Computed values

| compound | symmetry | functional | remark | result |
|---|---|---|---|---|
| PdSnS | Pca21 | r2SCAN + spin-orbit coupling | The undoped crystal's own electrons and holes change the coefficient by 10 μV/K or more up to 10¹⁹ per cm³ at 300 K, up to 10²⁰ at 600 K and up to 10²⁰ at 900 K, and the second set's often at heavier doping and lower temperature too. Those values, of which some even have their sign reversed, hang on the gap, and on giving electrons and holes the same relaxation time. r2SCAN usually makes a gap too narrow. HSE06 gives these bands a gap of 0.33 eV | Seebeck tensor component S_cc at 300 K without doping -251 μV K⁻¹; Seebeck tensor component S_cc at 600 K without doping -155 μV K⁻¹; Seebeck tensor component S_cc at 900 K without doping -124 μV K⁻¹ |
| Sn3SeS3 | P21/m | r2SCAN + spin-orbit coupling | The undoped crystal's own electrons and holes change the coefficient by 10 μV/K or more up to 10¹⁹ per cm³ at 300 K, up to 10²⁰ at 600 K and up to 10²⁰ at 900 K, and the second set's often at heavier doping and lower temperature too. Those values, of which some even have their sign reversed, hang on the overlap, and on giving electrons and holes the same relaxation time. r2SCAN can close a real gap. HSE06 gives these bands a gap of 0.20 eV | intrinsic thermopower along the third most conductive direction at 300 K -177 μV K⁻¹; intrinsic thermopower along the third most conductive direction at 600 K -289 μV K⁻¹; intrinsic thermopower along the third most conductive direction at 900 K -291 μV K⁻¹ |
| GaSm3C | Pm-3m | r2SCAN + spin-orbit coupling | The undoped crystal's own electrons and holes change the coefficient by 10 μV/K or more up to 10²⁰ per cm³ at 300 K, up to 10²¹ at 600 K and up to 10²¹ at 900 K, and the second set's often at heavier doping and lower temperature too. Those values hang on the overlap, and on giving electrons and holes the same relaxation time. r2SCAN can close a real gap | Seebeck coefficient at zero doping and T = 300 K 22 μV K⁻¹; Seebeck coefficient at zero doping and T = 600 K 29 μV K⁻¹; Seebeck coefficient at zero doping and T = 900 K 26 μV K⁻¹ |
| SrSn3Te4 | P4/mmm | r2SCAN + spin-orbit coupling | The undoped crystal's own electrons and holes change the coefficient by 10 μV/K or more up to 10¹⁸ per cm³ at 600 K and up to 10¹⁹ at 900 K, and the second set's often at heavier doping and lower temperature too. Those values hang on the gap, and on giving electrons and holes the same relaxation time. r2SCAN usually makes a gap too narrow. HSE06 gives these bands a gap of 0.29 eV | Seebeck coefficient along a at zero doping and T = 300 K 117 μV K⁻¹; Seebeck coefficient along a at zero doping and T = 600 K 153 μV K⁻¹; Seebeck coefficient along a at zero doping and T = 900 K 119 μV K⁻¹; Seebeck tensor component S_cc at 300 K without doping 32 μV K⁻¹; Seebeck tensor component S_cc at 600 K without doping -91 μV K⁻¹; Seebeck tensor component S_cc at 900 K without doping -155 μV K⁻¹ |
| In2SrBa2As4 | C2/m | HSE06 + spin-orbit coupling | - | Seebeck coefficient at zero doping and T = 600 K -262 μV K⁻¹; Seebeck coefficient at zero doping and T = 900 K -190 μV K⁻¹ |
| Ag3SiP7 | P21/m | HSE06 + spin-orbit coupling | - | Seebeck coefficient at zero doping and T = 600 K -166 μV K⁻¹; Seebeck coefficient at zero doping and T = 900 K -103 μV K⁻¹ |
| ZrCuCsSe3 | Cmcm | r2SCAN + spin-orbit coupling | The undoped crystal's own electrons and holes change the coefficient by 10 μV/K or more up to 10¹⁹ per cm³ at 600 K and up to 10¹⁹ at 900 K, and the second set's often at heavier doping and lower temperature too. Those values hang on the gap, and on giving electrons and holes the same relaxation time. r2SCAN usually makes a gap too narrow. HSE06 gives these bands a gap of 0.95 eV | Seebeck coefficient along a at zero doping and T = 900 K -75 μV K⁻¹; undoped b-axis Seebeck coefficient at 300 K -23 μV K⁻¹ |
| Ba3In2P4 | C2/c | HSE06 + spin-orbit coupling | - | Seebeck coefficient S of the undoped material in its most conductive direction at 900 K 536 μV K⁻¹; Seebeck coefficient α without doping (second most conductive axis, T = 900 K) -462 μV K⁻¹; intrinsic thermopower along the third most conductive direction at 900 K 5 μV K⁻¹ |
| SrP | P-62m | HSE06 + spin-orbit coupling | - | Seebeck coefficient at zero doping and T = 600 K -357 μV K⁻¹; Seebeck coefficient at zero doping and T = 900 K -245 μV K⁻¹ |
| BaGa2H2 | P-3m1 | r2SCAN + spin-orbit coupling | The undoped crystal's own electrons and holes change the coefficient by 10 μV/K or more up to 10²⁰ per cm³ at 300 K, up to 10²⁰ at 600 K and up to 10²⁰ at 900 K, and the second set's often at heavier doping and lower temperature too. Those values, of which some even have their sign reversed, hang on the overlap, and on giving electrons and holes the same relaxation time. r2SCAN can close a real gap. HSE06 gives these bands no gap | Seebeck coefficient along a at zero doping and T = 300 K -4 μV K⁻¹; Seebeck coefficient along a at zero doping and T = 600 K -3 μV K⁻¹; Seebeck coefficient along a at zero doping and T = 900 K 0 μV K⁻¹; Seebeck tensor component S_cc at 300 K without doping -56 μV K⁻¹; Seebeck tensor component S_cc at 600 K without doping -94 μV K⁻¹; Seebeck tensor component S_cc at 900 K without doping -120 μV K⁻¹ |
| Sr4Bi2O | I4/mmm | HSE06 + spin-orbit coupling | - | Seebeck coefficient at zero doping and T = 600 K -64 μV K⁻¹; Seebeck coefficient at zero doping and T = 900 K -32 μV K⁻¹ |
| Hf2NiS4 | Cm | r2SCAN + spin-orbit coupling | The undoped crystal's own electrons and holes change the coefficient by 10 μV/K or more up to 10¹⁸ per cm³ at 300 K, up to 10¹⁹ at 600 K and up to 10²⁰ at 900 K, and the second set's often at heavier doping and lower temperature too. Those values, of which some even have their sign reversed, hang on the gap, and on giving electrons and holes the same relaxation time. r2SCAN usually makes a gap too narrow. HSE06 gives these bands a gap of 0.88 eV | Seebeck coefficient at zero doping and T = 300 K 18 μV K⁻¹; Seebeck coefficient at zero doping and T = 600 K -36 μV K⁻¹; Seebeck coefficient at zero doping and T = 900 K -54 μV K⁻¹ |
| Nb3Sb2Te5 | I-43m | HSE06 + spin-orbit coupling | - | Seebeck coefficient at zero doping and T = 600 K -80 μV K⁻¹; Seebeck coefficient at zero doping and T = 900 K 99 μV K⁻¹ |
| VCa3N3 | Cmcm | r2SCAN + spin-orbit coupling | The undoped crystal's own electrons and holes change the coefficient by 10 μV/K or more up to 10¹⁹ per cm³ at 900 K, and the second set's often at heavier doping and lower temperature too. Those values hang on the gap, and on giving electrons and holes the same relaxation time. r2SCAN usually makes a gap too narrow. HSE06 gives these bands a gap of 1.89 eV | Seebeck coefficient at zero doping and T = 600 K -23 μV K⁻¹; Seebeck coefficient at zero doping and T = 900 K 19 μV K⁻¹ |
| YAsOSe2 | P4/nmm | r2SCAN + spin-orbit coupling | The undoped crystal's own electrons and holes change the coefficient by 10 μV/K or more up to 10¹⁸ per cm³ at 300 K, up to 10¹⁹ at 600 K and up to 10²⁰ at 900 K, and the second set's often at heavier doping and lower temperature too. Those values, of which some even have their sign reversed, hang on the gap, and on giving electrons and holes the same relaxation time. r2SCAN usually makes a gap too narrow | Seebeck coefficient along a at zero doping and T = 900 K -58 μV K⁻¹ |
| BaCaMgBi2 | Cmc21 | HSE06 + spin-orbit coupling | - | Seebeck coefficient at zero doping and T = 300 K 54 μV K⁻¹ |